DFT results

r2SCAN+U gives Cu$_{2}$Mn$_{2}$O$_{7}$ (copper manganese oxide) in Fdd2, No. 43 a m$_{e}$* (DOS) of 2.7 m_e, an effective density of states in the conduction band at 300 K of 1.1e+20 cm⁻³, a splitting between the lowest CB and the next like-spin CB of 0.07 eV, an exchange splitting between the conduction band minima of the two spin channels of 1.48 eV, an effective mass of a hole (m*$_{h}$) of 4.7 m_e and a density of states effective mass of holes of 6.5 m_e.
r2SCAN+U gives PdVF$_{6}$ (palladium vanadium fluoride) in P-1, No. 2 a largest magnetic moment from the spin density integrated over an atomic sphere of 1.41 μB.